Simulation summary

When the (0001) surface of Ni6Zn8Ga in R-3 (9.7 Å film) is calculated with PBEsol+DMFT, the Sommerfeld parameter γ is 27.45 mJ/(mol K²). When a slab cut parallel to the (0001) plane of Ni2Sn3 (thickness ≈ 12 Å, In substituted for the outermost Sn) is calculated with PBEsol+DMFT, the Sommerfeld parameter γ is 4.320 mJ/(mol K²). We ran PBEsol+DMFT on Zr6MnSnPb in P-6 and found that its Sommerfeld parameter γ is 28.890 mJ/(mol K²). When NaV(SO4)2 in C2/m is calculated with r²SCAN+U, the molar heat capacity at constant volume at 50 K is 36 J/(mol K), the molar heat capacity at constant volume at 100 K is 88 J/(mol K), the molar heat capacity at constant volume at 200 K is 154 J/(mol K), the molar heat capacity at constant volume at 298 K is 194 J/(mol K), the molar heat capacity at constant volume at 600 K is 257 J/(mol K) and the molar heat capacity at constant volume at 1000 K is 282 J/(mol K). When Ir2MnAl in P4/mmm is calculated with r2SCAN meta-GGA, the energy above hull (E_hull) is 21 meV/atom, the E_coh per atom is 6.01 eV atom⁻¹, the density of states at the Fermi level is 0.33 per eV per atom, the band value of the electronic specific heat coefficient is 3.16 mJ/(mol K²), the crystallographic density D_x is 14.19 g/cm^3 and the formation energy with SOC is -0.724 eV atom⁻¹. When ReFeGe in P6_3/mmc (constrained to the MnFeGe lattice) is calculated with PBEsol+DMFT, the Sommerfeld parameter γ is 16.014 mJ/(mol K²). When ScZrFeCo in F-43m is calculated with r2SCAN meta-GGA, the energy above hull (E_hull) is 99 meV/atom, the E_coh per atom is 4.93 eV atom⁻¹, the density of states at the Fermi level is 0.33 per eV per atom, the band value of the electronic specific heat coefficient is 3.12 mJ/(mol K²) and the crystallographic density D_x is 6.58 g/cm^3. When ordered Hf0.5Ti0.5N in P4/mmm is calculated with r2SCAN meta-GGA, the phonon contribution to the entropy (T = 50 K) is 2.0 J/(mol K), the phonon contribution to the entropy (T = 100 K) is 9.4 J/(mol K), the phonon contribution to the entropy (T = 200 K) is 25.8 J/(mol K), the phonon contribution to the entropy (T = 298 K) is 39.8 J/(mol K), the phonon contribution to the entropy (T = 600 K) is 70.0 J/(mol K) and the phonon contribution to the entropy (T = 1000 K) is 94.4 J/(mol K).